Simulation summary

DFT (HSE06) gives rhombohedral Al₃CrO₆ (R3, No. 146) (start: HSE06) an energy gap E_g of the HSE06 starting point for one-shot GW of 5.48 eV.